Q: What does SevenNet-0+D3(BJ) (machine-learned potential) give for Hg3PO4Cl (P213)?
A: The conventional cell volume is 590.6 Å³ and the number of atoms in the cell is 36.

Task: estimate the PET-OMAD-S (machine-learned potential) result for MnP-type palladium monogermanide.
Answer: unit-cell volume 126.5 Å³ and number of formula units Z 4